When Hf2V4H11 (space group R3) is calculated with r2SCAN meta-GGA, the total magnetic moment is 0.00 μB per formula unit. We ran r2SCAN+rVV10 on LaSn5 (space group P4/mmm) and found that its total magnetic moment is 0.00 μB per formula unit. We ran r2SCANh on SrEuMnO₄ (space group I4mm, tetragonal) (remark: the magnetic order is undecided) and found that its total magnetic moment is 2.98 μB per formula unit. We ran r2SCAN meta-GGA on HfMnFe4 (space group F-43m) and found that its total magnetic moment is 11.51 μB per formula unit. We ran r2SCAN meta-GGA on CaZrTeO₆ (space group P312, trigonal) and found that its total magnetic moment is 0.00 μB per formula unit. When SrCuSb (space group P6₃/mmc, hexagonal) is calculated with r2SCAN meta-GGA, the total magnetic moment is 0.00 μB per formula unit. When Ca2CuAsF2 (space group P63/mmc) is calculated with r2SCAN meta-GGA, the total magnetic moment is 0.00 μB per formula unit. When CsNiAsO₄ (space group R3̄, rhombohedral) is calculated with HSE06 hybrid DFT, the total magnetic moment is 0.00 μB per formula unit. We ran r2SCAN meta-GGA on SrEu(SO₃)₂ (space group Pm, monoclinic) (remark: the magnetic order is undecided) and found that its total magnetic moment is 7.0 μB per formula unit. When MnFeNiSn (space group F-43m) is calculated with r2SCAN meta-GGA, the total magnetic moment is 4.66 μB per formula unit. We ran HSE06 hybrid DFT on GaAlBr₄ (space group Pnna, orthorhombic) and found that its total magnetic moment is 0.00 μB per formula unit. We ran AM05 on CuSiO₃·H₂O dioptase (remark: in its own antiferromagnetic order) and found that its total magnetic moment is 0.00 μB per formula unit. We ran r2SCAN+rVV10 on AgGaTeS (space group Pmm2, orthorhombic) and found that its total magnetic moment is 0.00 μB per formula unit. We ran r2SCAN meta-GGA on BiCuMo₂O₈ (space group I4̄, tetragonal) and found that its total magnetic moment is 0.00 μB per formula unit. When TiFeRu2 (space group Fm-3m) is calculated with r2SCAN meta-GGA, the total magnetic moment is 4.14 μB per formula unit. When LiWO2 (space group P-1) is calculated with r2SCAN meta-GGA, the total magnetic moment is 0.00 μB per formula unit. When NbC8 (space group P6/mmm) is calculated with DFT (PBEsol) (remark: the magnetic order is undecided), the total magnetic moment is 0.00 μB per formula unit. We ran r2SCAN meta-GGA on ScZr3Ni2 (space group Cmcm) and found that its total magnetic moment is 0.00 μB per formula unit. We ran DFT (PBE) on Mg₄N₂Te (space group Fd3̄m, cubic) and found that its total magnetic moment is 0.00 μB per formula unit. When SrCo3Ga2 (space group P6/mmm) is calculated with HSE06 hybrid DFT, the total magnetic moment is 4.99 μB per formula unit. We ran r2SCAN+D4 on Li₄Th₂Bi₂Te₃ (space group R3̄m, rhombohedral) and found that its total magnetic moment is 0.00 μB per formula unit. When BaHo2O4 (space group Pnma) is calculated with r2SCAN meta-GGA (remark: 4f moments left out), the total magnetic moment is 0.00 μB per formula unit. We ran r2SCAN meta-GGA on TiTaNbCo9 (space group Amm2) (remark: doubtful; another spin order may be lower) and found that its total magnetic moment is 6.49 μB per formula unit. When Al₂PN (space group I4̄2d, tetragonal) is calculated with r2SCAN meta-GGA, the total magnetic moment is 0.00 μB per formula unit. We ran r2SCAN+U on LiNiVO₄ (space group P2/c, monoclinic) and found that its total magnetic moment is 0.00 μB per formula unit. We ran HSE06 hybrid DFT on cubic antiperovskite Ca₃BiN and found that its total magnetic moment is 0.00 μB per formula unit. We ran vdW-DF3-opt2 on hedenbergite (CaFeSi₂O₆) and found that its total magnetic moment is 4.0 μB per formula unit. When Ag(OH)F (space group P2₁2₁2₁, orthorhombic) is calculated with r2SCAN meta-GGA, the total magnetic moment is 0.00 μB per formula unit. We ran BLYP on ZnCr2O4 (space group Fd-3m) (remark: in its own antiferromagnetic order) and found that its total magnetic moment is 0.00 μB per formula unit. When LiFeSnO₄ (space group Imma, orthorhombic) is calculated with PBE+U, the total magnetic moment is 0.00 μB per formula unit. When Ca₂V₂CrO₈ (space group C2/m, monoclinic) is calculated with r2SCAN meta-GGA (remark: another spin order may be lower), the total magnetic moment is 3.99 μB per formula unit. We ran r2SCAN meta-GGA on Lu2Cr2C3 (space group C2/m) and found that its total magnetic moment is 0.00 μB per formula unit.